HfSn2Te6 in C2/m was studied in rev-vdW-DF2, where its cell volume equals 562.1 Å³ and its number of atoms in the cell equals 18.

Within r2SCAN meta-GGA, orthorhombic Ba₉As₂Se₆ in No. 63 is found to have a cell volume (Z = 4) of 2604 Å³.

orthorhombic Sn₂TiSiO₈ in No. 71 was studied in rigid-ion Morse (force field), where its unit cell volume equals 255.4 Å³ and its number of atoms in the cell equals 24.

Within DFT (PBEsol), Dy2AsO2 in I4/mmm is found to have a unit-cell volume of 171.5 Å³, a number of formula units Z of 2 and a volume per atom of 17.15 Å³.

trigonal MgCdZnO₃ in No. 164 was studied in DFT (PBEsol), where its unit cell volume equals 128.0 Å³ and its number of formula units Z equals 2.

Within r2SCAN meta-GGA, Ca3Zn2 in Immm is found to have a cell volume V (Z = 2) of 281.5 Å³.

rhombohedral Sn₃S₃Se₂Te in No. 146 was studied in SCAN+rVV10, where its unit cell volume (hexagonal axes, Z = 3) equals 697.8 Å³ and its volume per atom equals 25.84 Å³.

Na2LiInI4 in I4/mmm was studied in SCAN, where its conventional cell volume equals 554.3 Å³ and its number of atoms in the cell equals 16.

orthorhombic LaPd₂In₄ in No. 62 was studied in r2SCAN meta-GGA, where its volume of the conventional unit cell (Z = 4) equals 622.2 Å³ and its volume per atom equals 22.22 Å³.

α-FeF₃ was studied in r²SCAN+U, where its conventional cell volume (hexagonal axes, 24 atoms) equals 307.4 Å³.

Within r2SCAN meta-GGA, hexagonal Ti₃V₂Mo₃C₈ in No. 194 is found to have a unit cell volume (32 atoms) of 314.2 Å³.

PtIrSi in F-43m was studied in r2SCAN meta-GGA, where its cell volume equals 179.1 Å³ and its number of atoms in the cell equals 12.

tetragonal Li₆TeS₂ in No. 139 was studied in HSE06 hybrid DFT, where its cell volume V (18 atoms) equals 315.4 Å³ and its volume per atom equals 17.52 Å³.

Within DFT-LDA, MgAuGa in F-43m is found to have a volume of the unit cell (12 atoms) of 228.4 Å³ and a volume per atom of 19.03 Å³.

Within HISS, tetragonal RuAsO₄ in No. 109 is found to have a volume of the unit cell (24 atoms) of 232.7 Å³.

tetragonal Ba₃Sc₂Cu₂O₅S₂ in No. 139 was studied in HSE06 hybrid DFT, where its cell volume equals 466.4 Å³ and its number of formula units Z equals 2.

Within PET-OMat-S (machine-learned potential), orthorhombic Rb₂V₂Br₅Cl in No. 38 (remark: not the ground state) is found to have a unit cell volume of 634.5 Å³ and a number of formula units Z of 2.

Within DFT (PBEsol), Sc3Y2N5 in I4/mmm is found to have a cell volume V (20 atoms) of 250.7 Å³.

Within DFT (PBEsol), rhombohedral BaTiO₃ is found to have a unit cell volume (hexagonal axes) of 190.4 Å³, a number of atoms in the cell of 15 and a volume per atom of 12.69 Å³.

Within DFT (PBEsol), pyrite CoS₂ is found to have a unit-cell volume of 157.3 Å³ and a number of atoms in the cell of 12.

Within HSEsol, monoclinic Pb₃₁TeSe₃₂ in No. 12 is found to have a conventional cell volume of 3635 Å³ and a number of atoms in the cell of 128.

orthorhombic LaIrPd in No. 74 was studied in HISS+SOC, where its conventional cell volume (Z = 4) equals 231.9 Å³ and its volume per atom equals 19.32 Å³.

Within r2SCAN meta-GGA, monoclinic BiGaZrO₅ in No. 15 is found to have a cell volume V of 438.4 Å³ and a number of atoms in the cell of 32.

Within AM05, antifluorite Mg₂Ge in No. 225 is found to have a unit cell volume (Z = 4) of 258.5 Å³.